DFT results

HSE06 + SOC gives CaSc2Te4 (space group P2/m) a undoped carriers of each sign (300 K) of 1.9e+14 per cm³, a undoped carriers of each sign (600 K) of 1.2e+17 per cm³ and a undoped carriers of each sign (900 K) of 1.6e+18 per cm³.
r²SCAN + SOC gives stannite CdCu₂SiTe₄ (space group I4̄2m, no. 121) (remark: The undoped crystal's own electrons and holes change the coefficient by 10 μV/K or more up to 10¹⁸ per cm³ at 600 K and up to 10¹⁹ at 900 K, and the second set's often at heavier doping and lower temperature too. Those values hang on the gap, and on giving electrons and holes the same relaxation time. r2SCAN usually makes a gap too narrow. HSE06 gives these bands a gap of 1.10 eV) a undoped carriers of each sign (300 K) of 7.9e+13 per cm³, a undoped carriers of each sign (600 K) of 8.7e+16 per cm³ and a undoped carriers of each sign (900 K) of 1.3e+18 per cm³.
HSE06 + SOC predicts that rhombohedral GaCdSbSe (space group R3m, no. 160) has a undoped carriers of each sign (600 K) of 3.5e+15 per cm³ and a undoped carriers of each sign (900 K) of 8.5e+16 per cm³.
HSE06 + SOC predicts that tetragonal Sn₂CdBeP₄ (space group I4̄, no. 82) has a undoped carriers of each sign (900 K) of 3.7e+15 per cm³.
HSE06 + SOC predicts that tetragonal AlNi₂Zr₂Sb (space group I4̄2d, no. 122) has a undoped carriers of each sign (600 K) of 2.2e+17 per cm³ and a undoped carriers of each sign (900 K) of 4.8e+18 per cm³.
HSE06 + SOC gives ThCr2Si2-type Zn₂BaP₂ a undoped carriers of each sign (300 K) of 2.4e+14 per cm³, a undoped carriers of each sign (600 K) of 1.3e+17 per cm³ and a undoped carriers of each sign (900 K) of 1.5e+18 per cm³.
r²SCAN + SOC gives hexagonal PdNiSi (space group P6̄2m, no. 189) (remark: The undoped crystal's own electrons and holes change the coefficient by 10 μV/K or more up to 10²¹ per cm³ at 300 K, up to 10²¹ at 600 K and up to 10²¹ at 900 K, and the second set's often at heavier doping and lower temperature too. Those values hang on the overlap, and on giving electrons and holes the same relaxation time) a undoped carriers of each sign (300 K) of 2.2e+21 per cm³, a undoped carriers of each sign (600 K) of 2.2e+21 per cm³ and a undoped carriers of each sign (900 K) of 2.3e+21 per cm³.
HSE06 + SOC predicts that Sr2MgBiSb (space group Cmc21) has a undoped carriers of each sign (600 K) of 6e+15 per cm³ and a undoped carriers of each sign (900 K) of 2.1e+17 per cm³.
r²SCAN + SOC predicts that hexagonal ZnTe (space group P6₄22, no. 181) (remark: The undoped crystal's own electrons and holes change the coefficient by 10 μV/K or more up to 10¹⁸ per cm³ at 900 K, and the second set's often at heavier doping and lower temperature too. Those values hang on the gap, and on giving electrons and holes the same relaxation time. r2SCAN usually makes a gap too narrow. HSE06 gives these bands a gap of 1.28 eV) has a undoped carriers of each sign (600 K) of 3.5e+15 per cm³ and a undoped carriers of each sign (900 K) of 1.4e+17 per cm³.
HSE06 + SOC gives K5AuP2 (space group P63/mmc) a undoped carriers of each sign (900 K) of 1e+17 per cm³.
HSE06 + SOC predicts that Ba3Ir(CN)3 (space group P63/m) has a undoped carriers of each sign (600 K) of 2.5e+15 per cm³ and a undoped carriers of each sign (900 K) of 1.8e+17 per cm³.